formula	symmetry	functional	result
monoclinic VMnI6	C2/m	r2SCAN+U+rVV10	mean Bader basin volume V_Bader of Mn 12.6 Å3; mean Bader basin volume V_Bader of V 11.4 Å3; mean Bader basin volume V_Bader of I 43.2 Å3
monoclinic Cs2Ga3As5O18	C2/c	r²SCAN	atomic volume 15.4 Å³ per atom